Calculated properties

Tl2HgThBr6 (space group R3) by r²SCAN+rVV10 => electron effective mass m* 7.30 m₀
KUO2S (space group P4mm) by DFT (r2SCAN) => electron effective mass m* 5.80 m₀
CoRh3P4S4 (space group R3, #146) by hybrid DFT (HSE06) (remark: doubtful) => electron effective mass m* 0.62 m₀
H5As3O10 (space group P-1, #2) by r²SCAN+rVV10 => electron effective mass m* 0.54 m₀
LaAuS2 (space group R-3m) by DFT (PBEsol) => electron effective mass m* 0.72 m₀
BaZnO2 (barium zinc oxide) (space group P3121, #152), -0.8% biaxial strain in the (10-10) plane by DFT (PBEsol) => electron effective mass m* 0.37 m₀
NiNa2Mn2O6 (nickel sodium manganese oxide) (space group R3, #146) by DFT (PBEsol) (remark: doubtful) => electron effective mass m* 3.05 m₀
CsYMnBr6 (cesium yttrium manganese bromide) (space group P312, #149) by LDA+U+SOC => electron effective mass m* 0.61 m₀
In2AlN3 (indium aluminum nitride) (space group P3m1, #156), +0.5% uniaxial strain along [0001] by DFT (r2SCAN) => electron effective mass m* 0.11 m₀
NaCoPaO4 (space group Imma) by r²SCAN+U => electron effective mass m* 11.00 m₀
Cs2NbOCl5 (space group I4mm) by r²SCAN+rVV10 => electron effective mass m* 2.00 m₀
Bi2TeSI2 (space group Pm) by r²SCAN+rVV10 => electron effective mass m* 0.33 m₀